At the r²SCAN+rVV10 level, triclinic C9H6O7Sr (space group P-1, No. 2) shows an average QTAIM atomic volume of Sr of 17.2 Å³, an average QTAIM atomic volume of H of 3.8 Å³, an average QTAIM atomic volume of C of 8.4 Å³ and an average QTAIM atomic volume of O of 17.0 Å³.

At the r²SCAN level, tetragonal Au2HfGa (space group I4/mmm, No. 139) shows an average QTAIM atomic volume of Au of 21.4 Å³, an average QTAIM atomic volume of Hf of 13.3 Å³ and an average QTAIM atomic volume of Ga of 15.2 Å³.

At the r²SCAN level, hexagonal LaZn2Ga (space group P6_3/mmc, No. 194) shows an average QTAIM atomic volume of La of 23.5 Å³, an average QTAIM atomic volume of Zn of 18.8 Å³ and an average QTAIM atomic volume of Ga of 22.3 Å³.

According to r²SCAN, tetragonal TiAgZn (space group P4/nmm, No. 129) has an average QTAIM atomic volume of Ti of 14.9 Å³, an average QTAIM atomic volume of Ag of 17.2 Å³ and an average QTAIM atomic volume of Zn of 16.3 Å³.